Calculations on tetragonal PdRuSi2 [P4/mmm] with PBEsol yield a directionally averaged resistivity–mean free path product of 11.02 10⁻¹⁶ Ω m², an in-plane ρ0 × λ (⊥ c) of 11.24 10⁻¹⁶ Ω m², a c-axis resistivity–mean free path product of 10.60 10⁻¹⁶ Ω m², a VRH Poisson's ratio of 0.378, a longitudinal acoustic velocity (polycrystalline average) of 5.932 km s⁻¹ and a polycrystalline transverse sound velocity of 2.626 km s⁻¹. With PBEsol, we obtain for rhombohedral SnSc2Te [R3m] a directionally averaged resistivity–mean free path product of 29.39 10⁻¹⁶ Ω m², an in-plane ρ0 × λ (⊥ c) of 27.85 10⁻¹⁶ Ω m², a c-axis resistivity–mean free path product of 33.02 10⁻¹⁶ Ω m², a VRH Poisson's ratio of 0.353, a longitudinal acoustic velocity (polycrystalline average) of 3.993 km s⁻¹ and a polycrystalline transverse sound velocity of 1.900 km s⁻¹. Calculations on NbRhCu4 [F-43m] with PBEsol yield a directionally averaged resistivity–mean free path product of 34.19 10⁻¹⁶ Ω m², a VRH Poisson's ratio of 0.313, a longitudinal acoustic velocity (polycrystalline average) of 5.763 km s⁻¹, a polycrystalline transverse sound velocity of 3.007 km s⁻¹ and a Debye temperature ΘD from the average sound velocity of 431.7 K. With PBEsol, we obtain for rhombohedral ZrScPSe [R3m] a directionally averaged resistivity–mean free path product of 45.71 10⁻¹⁶ Ω m², an in-plane ρ0 × λ (⊥ c) of 37.52 10⁻¹⁶ Ω m², a c-axis resistivity–mean free path product of 81.12 10⁻¹⁶ Ω m², a VRH Poisson's ratio of 0.265, a longitudinal acoustic velocity (polycrystalline average) of 5.942 km s⁻¹ and a polycrystalline transverse sound velocity of 3.361 km s⁻¹.